Simulation summary

When RbAgO₂ (Pmmm, orthorhombic) (with the lattice vectors of KAgO₂) is calculated with vdW-DF-C09, the lowest optical phonon at the zone centre (negative if imaginary) is 105.3 cm⁻¹. We ran PET-MAD-S 1.6 (machine-learned potential) on Fr2HfCl6 (P-3m1) and found that its lowest optical phonon at the zone centre (negative if imaginary) is 38.59 cm⁻¹. We ran PBEsol on Au₃Cu (I4/mmm, tetragonal) (+2.4% biaxial strain in (100), no Poisson relaxation) and found that its lowest optical phonon at the zone centre (negative if imaginary) is 66.88 cm⁻¹. When Rb2LiRhBr6 (P-3m1) is calculated with SevenNet-0+D3(BJ) (machine-learned potential), the lowest optical phonon at the zone centre (negative if imaginary) is 29.49 cm⁻¹. We ran Stillinger-Weber (force field) on Hg5S2Se2Te (I-4m2) and found that its lowest optical phonon at the zone centre (negative if imaginary) is 35.28 cm⁻¹. We ran r2SCAN on GdCuMnGe2 (I-4m2) and found that its lowest optical phonon at the zone centre (negative if imaginary) is 91.34 cm⁻¹. We ran PET-OMAD-S (machine-learned potential) on ordered HgS₀.₅Se₀.₅ (P6₃mc, hexagonal) and found that its lowest optical phonon at the zone centre (negative if imaginary) is 18.10 cm⁻¹. When ReMn₂Ga (Fm3̄m, cubic) is calculated with PBEsol, the lowest optical phonon at the zone centre (negative if imaginary) is 116.8 cm⁻¹. We ran vdW-DF2 on TiTe2 (P63/mmc) and found that its lowest optical phonon at the zone centre (negative if imaginary) is 15.89 cm⁻¹. We ran PET-OMat-S (machine-learned potential) on ordered Nb₀.₁₂₅Ta₀.₈₇₅ (P4/mmm, tetragonal) and found that its lowest optical phonon at the zone centre (negative if imaginary) is 84.31 cm⁻¹. We ran Stillinger-Weber (force field) on Cd2Zn2S3Se (Pmm2) and found that its lowest optical phonon at the zone centre (negative if imaginary) is 69.90 cm⁻¹. We ran PBEsol on PdIn (Pm3̄m, cubic) (+1% (111) biaxial strain) and found that its lowest optical phonon at the zone centre (negative if imaginary) is 135.0 cm⁻¹. When BiInO3 (Pna21) is calculated with r2SCAN, the lowest optical phonon at the zone centre (negative if imaginary) is 62.69 cm⁻¹, the mean electronic relative permittivity is 5.437 and the long-wavelength refractive index (mean over directions) is 2.332. We ran PBEsol on CoSnCl5F (P1) and found that its lowest optical phonon at the zone centre (negative if imaginary) is 78.76 cm⁻¹. When SrHfP2O8 (P-3m1) is calculated with PBEsol, the lowest optical phonon at the zone centre (negative if imaginary) is -52.01 cm⁻¹, the mean electronic relative permittivity is 3.113, the long-wavelength refractive index (mean over directions) is 1.764 and the birefringence (extraordinary less ordinary index) is 0.000. We ran PBEsol on CsGaNH (P3m1, trigonal) and found that its lowest optical phonon at the zone centre (negative if imaginary) is 72.64 cm⁻¹, its mean electronic relative permittivity is 5.869, its long-wavelength refractive index (mean over directions) is 2.423 and its birefringence (extraordinary less ordinary index) is 0.067.